CoSbAs (P21/c) / DFT-r2SCAN / volume per atom 17.6 Å^3/atom
Zr3S2Se4 (C2/m), sheet, 2 layers / rVV10 / cleaving energy 0.40 J/m2
Cs8In2O7 (P21/c) / r²SCAN+rVV10 / ratio of bulk modulus to shear modulus 2.70 / longitudinal wave velocity 3.11 km s⁻¹ / transverse wave speed c_T 1.55 km s⁻¹ / average acoustic velocity 1.74 km s⁻¹ / Debye temperature T_D 175 K / minimum phonon thermal conductivity 0.40 W/(m·K)
FrLiMgPo₂ (I4̄m2, No. 119) / r²SCAN shifted to the HSE06 gap+SOC / theoretical optical absorption onset relative to E_g 0.07 eV / energy at which direct absorption first reaches 10 per micrometre 2.85 eV / 589 nm absorption coefficient due to k-conserving transitions 4.1 per μm / maximum theoretical PV efficiency for a 0.5-micrometer-thick absorber (direct absorption only) 30.0 %
Sr2GeAsN (P21/m) / DFT-r2SCAN / pressure coefficient of the band gap dE_g/dP 1.9 meV/GPa / theoretical ∂E_g/∂(ln V) -0.10 eV / theoretical dE_g^dir/d ln V -0.37 eV / bulk modulus 50.6 GPa
La₂Ru₂Si (C2/c, No. 15) / DFT-r2SCAN / volume per atom 21.6 Å^3/atom
NbAu₂Zn₃ (P4/mmm, No. 123) / r²SCAN+rVV10 / volume per atom 15.5 Å^3/atom
C₇H₅ClO₂Ru (P2₁/c, No. 14) / r²SCAN+rVV10 / formation energy per atom -0.28 eV/atom